Simulation summary

| formula | space group | theory | result |
|---|---|---|---|
| Nb2CuSi2 | C2/m | r²SCAN+rVV10 | shear modulus 103 GPa; Young's modulus 264 GPa |
| Zr3ZnN | Cmcm | r²SCAN | shear modulus 85 GPa; Young's modulus 211 GPa |
| Sc3Co2Ge3 | Cmcm | r²SCAN | shear modulus 73.0 GPa; Young's modulus 181 GPa; Poisson ratio 0.24; density 5.93 g/cm³; hydrostatic bulk modulus 115 GPa; universal anisotropy index 0.07 |
| B2 TbZn | - | r²SCAN | shear modulus 32.5 GPa; Young's modulus 83.4 GPa; Poisson ratio 0.28; density 8.25 g/cm³; hydrostatic bulk modulus 64.1 GPa; universal anisotropy index 0.66 |
| NiSiSb | P21/c | r²SCAN | shear modulus 67 GPa; Young's modulus 169 GPa |
| RbB3O5 | P212121 | r²SCAN | shear modulus 21.0 GPa; Young's modulus 50.3 GPa; Poisson ratio 0.20; density 2.86 g/cm³; hydrostatic bulk modulus 20.3 GPa; universal anisotropy index 2.6 |
| ScTiIrZn | F-43m | r²SCAN | shear modulus 47.7 GPa; Young's modulus 129 GPa; Poisson ratio 0.35; density 9.00 g/cm³; hydrostatic bulk modulus 148 GPa; universal anisotropy index 0.11 |
| Ac2Pd6Si | Fm-3m | r²SCAN | shear modulus 10.4 GPa; Young's modulus 30.4 GPa |
| Co2Mn3Ti(PO4)6 | P1 | r²SCAN+U | shear modulus 51.0 GPa; Young's modulus 136 GPa; Poisson ratio 0.34; density 3.49 g/cm³; hydrostatic bulk modulus 137 GPa; universal anisotropy index 0.80 |
| NiTa2O6 | P-1 | r²SCAN+U | shear modulus 53 GPa; Young's modulus 133 GPa |
| Zr5CuBi3 | P63/mcm | r²SCAN | shear modulus 63 GPa; Young's modulus 159 GPa |
| Hf2VFe3 | R-3m | r²SCAN | shear modulus 82.3 GPa; Young's modulus 205 GPa; Poisson ratio 0.25; density 10.7 g/cm³; hydrostatic bulk modulus 134 GPa; universal anisotropy index 0.18 |
| LaPdCrO6 | P-31c | r²SCAN | shear modulus 47.8 GPa; Young's modulus 130 GPa; Poisson ratio 0.36; density 5.67 g/cm³; hydrostatic bulk modulus 145 GPa; universal anisotropy index 1.2 |
| TiMo3As4 | Pm | r²SCAN | shear modulus 86.4 GPa; Young's modulus 219 GPa; Poisson ratio 0.27; density 8.00 g/cm³; hydrostatic bulk modulus 156 GPa; universal anisotropy index 0.74 |
| La3MgZn4 | R-3m | r²SCAN | shear modulus 21.7 GPa; Young's modulus 56.6 GPa; Poisson ratio 0.31; density 5.94 g/cm³; hydrostatic bulk modulus 48.5 GPa; universal anisotropy index 0.19 |
| ScHf5N6 | C2/m | r²SCAN | shear modulus 173 GPa; Young's modulus 428 GPa; Poisson ratio 0.24; density 12.3 g/cm³; hydrostatic bulk modulus 271 GPa; universal anisotropy index 0.29 |
| Ni4GaSi | Pmc21 | r²SCAN | shear modulus 81.8 GPa; Young's modulus 216 GPa; Poisson ratio 0.32; density 8.36 g/cm³; hydrostatic bulk modulus 201 GPa; universal anisotropy index 0.28 |
| Ca8Mg2Cu | C2/m | r²SCAN | shear modulus 9.2 GPa; Young's modulus 24.1 GPa; Poisson ratio 0.32; density 1.88 g/cm³; hydrostatic bulk modulus 22.1 GPa; universal anisotropy index 0.79 |
| BaSr2Fe2O6 | I4/mmm | r²SCAN+U | shear modulus 54.1 GPa; Young's modulus 140 GPa; Poisson ratio 0.30; density 5.40 g/cm³; hydrostatic bulk modulus 116 GPa; universal anisotropy index 1.2 |
| Rb3Mg2Br2Cl5 | I4/mmm | r²SCAN+rVV10 | shear modulus 13.1 GPa; Young's modulus 33.9 GPa; Poisson ratio 0.30; density 3.21 g/cm³; hydrostatic bulk modulus 28.3 GPa; universal anisotropy index 1.4 |
| AgCrZrSe4 | Imma | r²SCAN | shear modulus 20.4 GPa; Young's modulus 55.6 GPa; Poisson ratio 0.36; density 5.66 g/cm³; hydrostatic bulk modulus 67.1 GPa; universal anisotropy index 0.72 |
| Ag6ZnSn | Amm2 | r²SCAN | shear modulus 21.1 GPa; Young's modulus 58.9 GPa; Poisson ratio 0.40; density 9.76 g/cm³; hydrostatic bulk modulus 94.0 GPa; universal anisotropy index 4.1 |
| Cr8O21 | P-1 | r²SCAN | shear modulus 17 GPa; Young's modulus 44 GPa |
| ScPd5Al4 | P4/mmm | r²SCAN | shear modulus 45.9 GPa; Young's modulus 125 GPa; Poisson ratio 0.37; density 7.64 g/cm³; hydrostatic bulk modulus 157 GPa; universal anisotropy index 2.7 |
| YCoB | P4/nmm | r²SCAN+rVV10 | shear modulus 70.9 GPa; Young's modulus 171 GPa; Poisson ratio 0.21; density 5.63 g/cm³; hydrostatic bulk modulus 92.1 GPa; universal anisotropy index 0.84 |
| Pb2(C2O4)Cl2 | C2/m | r²SCAN | shear modulus 19.2 GPa; Young's modulus 48.8 GPa; Poisson ratio 0.28; density 5.77 g/cm³; hydrostatic bulk modulus 36.0 GPa; universal anisotropy index 0.20 |
| WMnNi6 | P4/mmm | r²SCAN | shear modulus 108 GPa; Young's modulus 279 GPa; Poisson ratio 0.29; density 10.7 g/cm³; hydrostatic bulk modulus 220 GPa; universal anisotropy index 0.59 |
| Co2P2O7 | P-1 | r²SCAN+U | shear modulus 57.6 GPa; Young's modulus 152 GPa; Poisson ratio 0.32; density 4.07 g/cm³; hydrostatic bulk modulus 138 GPa; universal anisotropy index 0.99 |
| LiTcO4·3H2O | P63mc | r²SCAN+rVV10 | shear modulus 17.5 GPa; Young's modulus 43.6 GPa; Poisson ratio 0.25; density 2.66 g/cm³; hydrostatic bulk modulus 25.9 GPa; universal anisotropy index 0.67 |
| Na2B2S5 | Pnma | r²SCAN | shear modulus 7.5 GPa; Young's modulus 19.5 GPa; Poisson ratio 0.30; density 1.95 g/cm³; hydrostatic bulk modulus 15.9 GPa; universal anisotropy index 3.2 |
| Bi4Ti3O12 | Cc | r²SCAN | shear modulus 49 GPa; Young's modulus 122 GPa |
| NbZn2Ga | P42/mmc | r²SCAN | shear modulus 89 GPa; Young's modulus 220 GPa |